Calculated properties

[r2SCAN, harmonic] In2Ti2O7 (space group Fd-3m): min ω_opt(Γ) (r2SCAN, < 0 if imaginary) = -101 cm-1, r2SCAN wavenumber of the highest optical mode at Γ excluding the non-analytical term = 809 cm-1, r2SCAN minimum phonon frequency ω_min over cell-doubling modes (< 0 if imaginary) = -152 cm-1, r2SCAN most negative phonon frequency (0 if no imaginary modes) = -152 cm-1, r²SCAN maximum phonon frequency ω_max = 837 cm-1
[r2SCAN, harmonic] In5S7 (space group C2/m): min ω_opt(Γ) (r2SCAN, < 0 if imaginary) = 25 cm-1, r2SCAN wavenumber of the highest optical mode at Γ excluding the non-analytical term = 335 cm-1, r2SCAN minimum phonon frequency ω_min over cell-doubling modes (< 0 if imaginary) = 17 cm-1, r2SCAN most negative phonon frequency (0 if no imaginary modes) = 0 cm-1, r²SCAN maximum phonon frequency ω_max = 338 cm-1, average phonon frequency ⟨ω⟩ calculated with r2SCAN = 171 cm-1
[r2SCAN, harmonic] HgZnF4 (space group Cmc2_1): min ω_opt(Γ) (r2SCAN, < 0 if imaginary) = 41 cm-1, r2SCAN wavenumber of the highest optical mode at Γ excluding the non-analytical term = 486 cm-1, r2SCAN minimum phonon frequency ω_min over cell-doubling modes (< 0 if imaginary) = -104 cm-1, r2SCAN most negative phonon frequency (0 if no imaginary modes) = -104 cm-1, r²SCAN maximum phonon frequency ω_max = 486 cm-1